DFT-HSE06 gives a random alloy of PbSe0.756S0.244 (Fm-3m) a calculated gap bowing of -0.01 eV.
DFT-HSE06 gives a random substitutional alloy of (Bi$_{0.9445}$In$_{0.0555}$)$_2$Se$_3$ (R$\bar{3}$m) a calculated gap bowing of -1.31 eV.